First-principles data

PET-OMat-S (machine-learned potential) gives Ru$_5$Al (P$\bar{6}$2m) a unit cell volume (Z = 1) of 83.05 Å³.
HSE06 gives LiNi2Au9 (P-3m1) a unit cell volume of 192.0 Å³, a number of atoms in the cell of 12 and a volume per atom of 16.00 Å³.